PBEsol gives WZrO5 [No. 6] a unit-cell volume (Z = 1) of 95.89 Å³.

PBEsol gives In [No. 166] a unit cell volume (hexagonal axes, 3 atoms) of 78.37 Å³.

EAM (force field) predicts that Ag2AuMg3 [No. 123] has a unit cell volume of 116.8 Å³ and a number of atoms in the cell of 6.

r2SCAN+rVV10 predicts that ZnRb2SiS4 [No. 5] has a volume of the conventional unit cell of 431.4 Å³ and a number of atoms in the cell of 16.

PBEsol gives CaPtZn2 [R3m] a cell volume V (hexagonal axes, 12 atoms) of 242.6 Å³.

r²SCAN predicts that NaAsTe2 [No. 109] has a volume of the conventional unit cell of 939.2 Å³ and a number of formula units Z of 8.

r2SCAN+rVV10 gives SbTe2 [No. 164] a volume of the conventional unit cell of 95.40 Å³, a number of formula units Z of 1 and a volume per atom of 31.80 Å³.

r²SCAN gives TaNb7N8 [P-6m2] a cell volume of 170.4 Å³ and a number of formula units Z of 1.

r²SCAN predicts that W5Nb3 [No. 123] has a cell volume V (Z = 1) of 132.8 Å³.

PBEsol gives Sc2PAs [P63/mmc] a volume of the conventional unit cell of 154.2 Å³, a number of formula units Z of 2 and a volume per atom of 19.28 Å³.

r²SCAN predicts that InZnGaO4 [No. 160] has a volume of the unit cell (hexagonal axes) of 244.5 Å³ and a number of formula units Z of 3.

PBEsol predicts that CuAgSi [No. 194] has a unit cell volume of 85.83 Å³ and a number of formula units Z of 2.